HSE06+SOC run on ordered Mg0.5Cd0.5Te [P3m1, trigonal], hole transport finished: absolute Seebeck coefficient S(T = 300 K) at doping level N = 1e+18 cm⁻³ = 428 μV/K, absolute Seebeck coefficient S(T = 300 K) at doping level N = 1e+19 cm⁻³ = 242 μV/K, absolute Seebeck coefficient S(T = 300 K) at doping level N = 1e+20 cm⁻³ = 116 μV/K, absolute Seebeck coefficient S(T = 300 K) at doping level N = 1e+21 cm⁻³ = 32 μV/K
r2SCAN+rVV10 run on CaLaCuSe3 [Cmcm] finished: energy separation between the two highest valence bands = 0.00 eV